SCAN+rVV10 run on PtLi8 (I4/mmm), -3.6% biaxial strain in the (001) plane finished: near-Fermi-level density of states (DOS, window half-width ≈ 0.2 eV) = 0.381 states/eV per atom